r2SCAN+rVV10 predicts that Ar2K3F3 (Immm) has a conventional cell volume of 372.6 Å³ and a number of atoms in the cell of 16.
r²SCAN predicts that tetragonal AsSeO (I4/mmm) has a unit cell volume of 198.7 Å³ and a number of atoms in the cell of 12.
GGA-PBEsol gives rhombohedral titanium(III) sulfide (Ti<sub>2</sub>S<sub>3</sub>) (R-3c) a volume of the unit cell (hexagonal axes) of 515.1 Å³ and a number of atoms in the cell of 30.
HSE gives tetragonal ScNbGe (P4/nmm) a unit cell volume of 113.4 Å³ and a number of formula units Z of 2.